BABF (space group P6̄2c, No. 190), point defect K_Ba / r²SCAN with HSE06 band edges (remark: further charges may be stable) / transition level above valence band (0/-1): 1.73 eV / transition level below conduction band (0/-1): 6.58 eV
BaSr₄O₅ (space group C2/m, No. 12), O 1s photoelectron line / HSE06 / binding energy from the valence band top: 525.65 eV
TaRh₂Al₅ (space group I4/mmm, No. 139) / HSE06 (remark: without LO-TO splitting) / highest zone-center phonon frequency: 376 cm⁻¹
Cu₃VTe₃S (space group R3m, No. 160), at 600 K / r2SCAN / lattice thermal conductivity (a): 3.0 W/(m K) / lattice thermal conductivity (b): 3.0 W/(m K) / lattice thermal conductivity (c): 3.0 W/(m K)
bismuth(III) selenide (space group P2₁/m, No. 11) / r²SCAN+rVV10 / highest phonon frequency: 187 cm-1 / highest longitudinal phonon frequency at gamma: 187 cm-1 / mean phonon frequency: 100 cm-1 / Debye temperature of the mean phonon frequency: 192 K / widest phonon gap: 0 cm-1 / zero point energy: 18.6 meV/atom [expt.: Bi2Se3 (R-3m): Debye temperature 182 K]
Co₃Pt (space group I4/mmm, No. 139) / r2SCAN / formation energy: -0.1 eV per atom
Sr2ZnIn7 (space group P-4m2) / r2SCAN / states at the Fermi level per eV per atom of its element (Sr 4d): 0.22 / states at the Fermi level per eV per atom of its element (Zn 3d): 0.006 / states at the Fermi level per eV per atom of its element (In 5s): 0.051 / states at the Fermi level per eV per atom of its element (In 5p): 0.22
TaIrB₃ (space group Cmcm, No. 63) / r2SCAN / field gradient Vzz (Ta): 10.2 ×10²¹ V/m² / quadrupole coupling size (Ta): 784 MHz / highest NQR line (Ta): 167 MHz